Simulation summary

r2SCAN meta-GGA gives orthorhombic In₃AlO₆ (Pnma) a unit cell volume of 506.4 Å³ and a number of formula units Z of 4. r2SCAN meta-GGA gives orthorhombic PbCd₄Se₅ (Imm2) a volume of the conventional unit cell (Z = 2) of 616.3 Å³. r2SCAN meta-GGA gives monoclinic Y₆Ge₂SbS₃ (C2/m) a volume of the unit cell of 583.4 Å³ and a number of atoms in the cell of 24. r2SCAN meta-GGA predicts that cubic Co₃NiN (Pm3̄m) has a conventional cell volume (Z = 1) of 50.70 Å³. DFT (PBEsol) gives monoclinic Ba₃Sr₂CaO₆ (C2) a unit cell volume of 437.7 Å³, a number of formula units Z of 2 and a volume per atom of 18.24 Å³. HSE03 predicts that trigonal Ga₂AlP₂As (P3̄m1) has a conventional cell volume of 103.6 Å³ and a number of atoms in the cell of 6. r2SCAN meta-GGA predicts that orthorhombic LaMgB₃O₇ (Cmme) has a unit cell volume (48 atoms) of 438.7 Å³. r2SCAN+rVV10 gives monoclinic CuBeGaSe₃ (Cm) a volume of the unit cell (12 atoms) of 239.3 Å³. r2SCAN meta-GGA predicts that hexagonal Er₃GeN₂ (P6₃/mmc) has a volume of the conventional unit cell of 201.8 Å³ and a number of formula units Z of 2. DFT (PBEsol) gives α-quartz GeO₂ (P3₁21) a volume of the unit cell of 122.8 Å³ and a number of atoms in the cell of 9. HSE06 hybrid DFT predicts that orthorhombic SrAgZn₂In (Imm2) has a cell volume V of 234.5 Å³ and a number of formula units Z of 2. r2SCAN meta-GGA predicts that TaCu3 (Fm-3m) has a unit cell volume (Z = 4) of 208.9 Å³. mBEEF predicts that monoclinic Ag₂GaBSe₂S₂ (C2) has a conventional cell volume (16 atoms) of 328.9 Å³. vdW-DF-cx gives pyrophanite (MnTiO₃) a unit-cell volume (hexagonal axes, 30 atoms) of 317.1 Å³. r2SCAN meta-GGA gives hexagonal Y₃Pd₂In₃ (P6̄2m) a volume of the unit cell of 187.0 Å³ and a number of formula units Z of 1. MACE-MPA-0 (machine-learned potential) gives hexagonal Ti₃Ni₁₃ (P6̄m2) a volume of the conventional unit cell (16 atoms) of 185.0 Å³ and a volume per atom of 11.56 Å³. WC gives tetragonal AlGa₄As₅ (I4̄) a unit-cell volume of 460.1 Å³, a number of formula units Z of 2 and a volume per atom of 23.01 Å³. DFT (PBEsol) gives monoclinic Sr₂PdGe₂ (C2/m) a unit cell volume (Z = 4) of 502.5 Å³. DFT (PBEsol) predicts that Y2TaNbO8 (C2) has a unit cell volume of 289.8 Å³ and a number of formula units Z of 2. HSE06 hybrid DFT gives monoclinic SrPb₂Se₃ (C2/m) a unit cell volume of 360.2 Å³ and a number of formula units Z of 2. r2SCAN meta-GGA predicts that L10 CuAu (P4/mmm) has a cell volume (Z = 1) of 29.18 Å³ and a volume per atom of 14.59 Å³. r2SCAN+rVV10 predicts that PbSiTe3 (Cmc21) has a unit cell volume of 715.0 Å³ and a number of atoms in the cell of 20. r2SCAN meta-GGA predicts that TiTa5 (Cmmm) has a cell volume (12 atoms) of 214.9 Å³. r2SCAN meta-GGA predicts that trigonal SrO₂ (P3₁21) has a conventional cell volume (9 atoms) of 128.3 Å³. DFT (PBEsol) predicts that cubic Sr₆TaS₈ (Fm3̄m) has a cell volume V (60 atoms) of 1616 Å³. DFT (PBEsol) predicts that trigonal BAlSb₂ (P3m1) has a volume of the unit cell of 92.73 Å³ and a number of formula units Z of 1. r2SCAN meta-GGA predicts that trigonal Sr₂Pd₁₂P₇ (P3̄) has a unit-cell volume (Z = 1) of 337.1 Å³ and a volume per atom of 16.05 Å³. DFT (PBEsol) gives trigonal MgBeZn₄Se₆ (P3m1) a unit cell volume of 264.3 Å³ and a number of atoms in the cell of 12. HSE06 hybrid DFT predicts that monoclinic Ti₂VNb₂Cr₂ (C2/m) has a unit cell volume (Z = 2) of 209.2 Å³. r2SCAN meta-GGA gives triclinic NiFe₂TaO₆ (P1) a volume of the unit cell of 105.9 Å³ and a number of atoms in the cell of 10. HSE06 hybrid DFT predicts that cubic CuGaGe (F4̄3m) has a conventional cell volume of 199.1 Å³ and a number of atoms in the cell of 12. r2SCAN meta-GGA gives hexagonal MnPtAl (P6₃/mmc) a unit-cell volume (Z = 2) of 89.27 Å³.